Computed values

Within r²SCAN, Pb₃Sn₂SeTe₄ (space group I4mm, no. 107) (+2.4% uniaxial strain along [100]) (remark: without LO-TO splitting) is found to have a highest zone-center phonon of 141 cm⁻¹.
Within r²SCAN, MgPd₂Te (space group P4/mmm, no. 123) is found to have a shear modulus of 29.1 GPa, a Young's modulus of 80.2 GPa, a Poisson ratio of 0.38, a density of 8.59 g/cm³, a hydrostatic bulk modulus of 108 GPa and a universal anisotropy index of 0.14.
Pt₂NiAl₄ (space group R3̄m, no. 166) was studied in vdW-DF3-opt2, where its density of states within about 0.2 eV of the Fermi level equals 0.406 states/eV per atom.
Within r²SCAN, Ca3Pd4As4 (space group Pmmm) is found to have a states at the Fermi level per eV per atom of its element (Ca 3d) of 0.19, a states at the Fermi level per eV per atom of its element (Pd 4d) of 0.30, a states at the Fermi level per eV per atom of its element (As 4s) of 0.027 and a states at the Fermi level per eV per atom of its element (As 4p) of 0.40.
Within rVV10, a neutral Mo-on-Se antisite (site 2 of 2) in W₃MoS₄Se₂Te₂ (space group P3m1, no. 156) (36-atom cell, from the pure elements) is found to have a formation energy of 4.6 eV.
Within SevenNet-l3i5 (machine-learned potential), Ba2MgN6Ge6O6 (space group R-3) (remark: without LO-TO splitting) is found to have a highest zone-center phonon of 803 cm⁻¹.
Within r²SCAN+U+rVV10 shifted to the HSE06 gap, K₃AgMn₂Cl₈ (space group P3̄m1, no. 164) is found to have an onset of direct absorption at 1 per μm of 4.98 eV, a calculated onset above band gap of 0.79 eV, an onset of direct absorption at 10 per μm of 5.56 eV, a direct absorption at 589 nm of 0.00 per μm and an efficiency of an ideal solar cell 0.5 μm thick by direct absorption of 0.0 %.
AgWAsO₆ (space group P3̄1c, no. 163) was studied in HSE06, where its calculated band gap equals 1.6 eV.
Ti₂MnFe₃ (space group R3̄m, no. 166) was studied in r²SCAN + spin-orbit coupling, where its orbital moments (spins along c, Ti) equals -0.012 μB.
An Al-for-Si substitution complexed with a C-on-Si antisite in zinc blende SiC was studied in r²SCAN, where its transition level above valence band (0/-1) equals 0.22 eV.
Within r²SCAN+U+rVV10, K₂MgVBr₆ (space group P2₁/c, no. 14) is found to have a volume of 28 Å³ per atom.
Within r²SCAN+rVV10, PbLa₃I₃ (space group I4₁32, no. 214) is found to have a bulk modulus of 31 GPa.
Ti₄RhZn (space group P4/mmm, no. 123) was studied in r²SCAN, where its reflectance (450 nm) equals 52 %, its reflectance (550 nm) equals 60 %, its reflectance (633 nm) equals 62 % and its reflectance (650 nm) equals 61 %.
Ba₄PdP₂ (space group I4̄2d, no. 122) was studied in r²SCAN and r²SCAN+rVV10, where its static dielectric constant equals 27.
CeI₂Br₆ (space group C2/c, no. 15) was studied in r²SCAN+rVV10, where its nearest neighbours (Ce–Br) equals 2.65 Å and its nearest neighbours (I–Br) equals 2.70 Å.
Ca₂Au₃Zn₄Al (space group P4̄m2, no. 115) was studied in r²SCAN, where its width of hyperbolic range equals 0.00 eV and its mean interband ε2 from 800 to 2500 nm equals 38.
Within r²SCAN, RhSbO4 (space group P21/c) (at 600 K) is found to have a frequency below which heat is carried (50%) of 108 cm-1 and a frequency below which heat is carried (90%) of 248 cm-1.
Cd₂Ge₂AsP₃ (space group C2, no. 5) (at 600 K) was studied in r²SCAN, where its lattice thermal conductivity (a) equals 4.7 W/(m K), its lattice thermal conductivity (b) equals 4.3 W/(m K) and its lattice thermal conductivity (c) equals 4.9 W/(m K).
Within r²SCAN+rVV10, melt-quenched amorphous SnO₂-In₂O₃-WO₃ (16.7 mol% WO₃ and 11.1 mol% In₂O₃, balance SnO₂) (remark: a learned potential made the glass) is found to have a harmonic heat capacity (500 K) of 0.421 J/(g K) and a harmonic heat capacity (600 K) of 0.435 J/(g K).
Within r²SCAN+rVV10, the cubic KZnF₃(100)/cubic Si(100) interface is found to have a shortest distance across of 1.92 Å and an interface dipole of -1.60 eV.
La₂Co₅Ni₅ (space group Pmmm, no. 47) was studied in r²SCAN, where its states at the Fermi level equals 0.74 per eV per atom.
Rb₂LaDyS₄ (space group P2/m, no. 10) was studied in HSE06 (remark: 4f levels left out), where its calculated band gap equals 3.3 eV.
CaLaAgFeO6 (space group Pc) was studied in r²SCAN+U, where its bulk modulus equals 101 GPa.
Cs₃IrF₇ (space group P4/mbm, no. 127) was studied in HSE06, where its calculated least direct gap equals 2.14 eV.
An interstitial H atom in Ba₃Nb₂O₂(PO₄)₄ (space group P1̄, no. 2) was studied in r²SCAN with HSE06 band edges, where its transition level above valence band (+1/0) equals 3.60 eV, its transition level below conduction band (+1/0) equals 1.30 eV, its transition level above valence band (0/-1) equals 4.58 eV and its transition level below conduction band (0/-1) equals 0.31 eV.
Within HSE06 + spin-orbit coupling, holes in BaYAgTe3 (space group Cmcm) is found to have a Seebeck coefficient at 600 K (doping 1e+18 per cm³) of 485 μV/K, a Seebeck coefficient at 600 K (doping 1e+19 per cm³) of 295 μV/K, a Seebeck coefficient at 600 K (doping 1e+20 per cm³) of 144 μV/K and a Seebeck coefficient at 600 K (doping 1e+21 per cm³) of 42 μV/K.
Y₂RuPd (space group P4/mmm, no. 123) was studied in r²SCAN, where its superconducting temperature at other mu star (0.10) equals 0.00 K and its superconducting temperature at other mu star (0.16) equals 0.00 K.
Within r²SCAN with HSE06 band edges, a N monovacancy in wurtzite-derived Zn₃WN₄ (site 2a at 0 0.14 0.62) (remark: further charges may be stable) is found to have a transition level above valence band (-1/-2) of 3.27 eV, a transition level below conduction band (-1/-2) of 0.58 eV, a transition level above valence band (-2/-3) of 3.79 eV and a transition level below conduction band (-2/-3) of 0.05 eV.
InGaSeTe (space group R3m, no. 160) was studied in HSE06+D3(BJ), where its calculated band gap equals 0.6 eV.
PrCuSn (space group P6₃/mmc, no. 194) was studied in r²SCAN, where its unscreened plasma energy of free electrons equals 2.65 eV, its least unscreened plasma energy over polarisations equals 1.77 eV, its lowest plasmon equals 12.94 eV, its plasmonic quality −ε1/ε2 at 633 nm equals 0.05, its sunlight absorbed by an opaque piece equals 50 % and its daylight through a 10 nm film equals 42 %.
MgCr2ZrTe5 (space group P21/m) was studied in r²SCAN+rVV10 (remark: the magnetic order is undecided), where its magnetic moment equals 0.7 μB per atom.
Within AM05, Cu₇Ge (space group Fm3̄m, no. 225) (remark: doubtful) is found to have a density of states within about 0.2 eV of the Fermi level of 0.291 states/eV per atom.